Simulation summary

Q: What does PBEsol+DMFT give for YRu2Li3 (No. 191)?
A: The coefficient of the T-linear term in the electronic heat capacity is 20.874 mJ/(mol K²).

Task: estimate the PBEsol+DMFT result for Mo3Co2Cu3 (No. 155) (in the Mo3Ir2Cu3 lattice).
Answer: coefficient of the T-linear term in the electronic heat capacity 31.168 mJ/(mol K²)

Task: estimate the PBEsol+DMFT result for Pd3In (No. 221) (uniaxial strain ε = +0.8% along [110]).
Answer: coefficient of the T-linear term in the electronic heat capacity 4.756 mJ/(mol K²)

Q: What does PBEsol+DMFT give for Y2CoPdC (No. 123) (-1% equibiaxial strain in (001))?
A: The coefficient of the T-linear term in the electronic heat capacity is 7.390 mJ/(mol K²).

Q: What does PBEsol+DMFT give for NbWC (No. 129)?
A: The coefficient of the T-linear term in the electronic heat capacity is 3.414 mJ/(mol K²).

Task: estimate the PBEsol+DMFT result for Y2CoRu3P4 (No. 21).
Answer: coefficient of the T-linear term in the electronic heat capacity 20.59 mJ/(mol K²)

Task: estimate the PBEsol+DMFT result for Co2Ga2Ge (No. 164) (+1% equibiaxial strain in (0001)).
Answer: coefficient of the T-linear term in the electronic heat capacity 10.275 mJ/(mol K²)

Task: estimate the PBEsol+DMFT result for RuCuAl4 (No. 12).
Answer: coefficient of the T-linear term in the electronic heat capacity 3.294 mJ/(mol K²)

Task: estimate the PBEsol+DMFT result for PtPd2Ge4 (No. 166).
Answer: coefficient of the T-linear term in the electronic heat capacity 6.048 mJ/(mol K²)

Task: estimate the PBEsol+DMFT result for a Zr2CoNi(100) slab (No. 11) (9.8-Å-thick slab).
Answer: coefficient of the T-linear term in the electronic heat capacity 7.804 mJ/(mol K²)

Q: What does PBEsol+DMFT give for MoTaAlC (No. 186)?
A: The coefficient of the T-linear term in the electronic heat capacity is 4.152 mJ/(mol K²).

Q: What does PBEsol+DMFT give for a LaCo2AsN(100) slab (No. 63) (3.7-Å-thick slab)?
A: The coefficient of the T-linear term in the electronic heat capacity is 44.245 mJ/(mol K²).

Q: What does PBEsol+DMFT give for BaSr2RuO5 (No. 44)?
A: The coefficient of the T-linear term in the electronic heat capacity is 51.111 mJ/(mol K²).

Task: estimate the PBEsol+DMFT result for Ta3TiC4 (No. 221).
Answer: coefficient of the T-linear term in the electronic heat capacity 5.904 mJ/(mol K²)

Task: estimate the PBEsol+DMFT result for CoV2S6 (No. 12) (in the MnV2S6 lattice).
Answer: coefficient of the T-linear term in the electronic heat capacity 27.972 mJ/(mol K²)

Q: What does PBEsol+DMFT give for TiAg2Au (No. 69)?
A: The coefficient of the T-linear term in the electronic heat capacity is 19.524 mJ/(mol K²).

Task: estimate the PBEsol+DMFT result for WFe2Ni (No. 119).
Answer: coefficient of the T-linear term in the electronic heat capacity 63.88 mJ/(mol K²)

Task: estimate the PBEsol+DMFT result for Ru7Ir (P4/mmm).
Answer: coefficient of the T-linear term in the electronic heat capacity 90.80 mJ/(mol K²)

Task: estimate the PBEsol+DMFT result for La4CoBiSb (No. 38) (uniaxial strain ε = +1.5% along [100]).
Answer: coefficient of the T-linear term in the electronic heat capacity 14.028 mJ/(mol K²)

Task: estimate the PBEsol+DMFT result for V4Fe4Ir5 (No. 87).
Answer: coefficient of the T-linear term in the electronic heat capacity 43.38 mJ/(mol K²)

Q: What does PBEsol+DMFT give for Ti5CN4 (No. 187)?
A: The coefficient of the T-linear term in the electronic heat capacity is 27.42 mJ/(mol K²).

Task: estimate the PBEsol+DMFT result for HfCr3C2N2 (No. 12).
Answer: coefficient of the T-linear term in the electronic heat capacity 12.384 mJ/(mol K²)

Task: estimate the PBEsol+DMFT result for Ru5CoAl6 (Cmmm).
Answer: coefficient of the T-linear term in the electronic heat capacity 25.52 mJ/(mol K²)

Q: What does PBEsol+DMFT give for RuCo4Si5 (No. 65)?
A: The coefficient of the T-linear term in the electronic heat capacity is 35.65 mJ/(mol K²).

Q: What does PBEsol+DMFT give for ScHfIrCo (No. 216)?
A: The coefficient of the T-linear term in the electronic heat capacity is 14.896 mJ/(mol K²).

Task: estimate the PBEsol+DMFT result for PtPdAgIn (No. 35).
Answer: coefficient of the T-linear term in the electronic heat capacity 2.540 mJ/(mol K²)

Q: What does PBEsol+DMFT give for GdRh2In (No. 139)?
A: The coefficient of the T-linear term in the electronic heat capacity is 3.572 mJ/(mol K²).

Task: estimate the PBEsol+DMFT result for RuCo5Cu2 (No. 71) ([001], [100] shear strain component = +3%).
Answer: coefficient of the T-linear term in the electronic heat capacity 133.20 mJ/(mol K²)

Task: estimate the PBEsol+DMFT result for a full-Heusler TiFe2Si(110) slab (8.0-Å-thick slab).
Answer: coefficient of the T-linear term in the electronic heat capacity 14.004 mJ/(mol K²)

Task: estimate the PBEsol+DMFT result for the (10-11) surface of Ta7Fe6 (R-3m) (4.2 Å film).
Answer: coefficient of the T-linear term in the electronic heat capacity 107.82 mJ/(mol K²)

Q: What does PBEsol+DMFT give for NbAu2 (Immm)?
A: The coefficient of the T-linear term in the electronic heat capacity is 4.197 mJ/(mol K²).

Task: estimate the PBEsol+DMFT result for Ru2CoAl2 (No. 139).
Answer: coefficient of the T-linear term in the electronic heat capacity 55.40 mJ/(mol K²)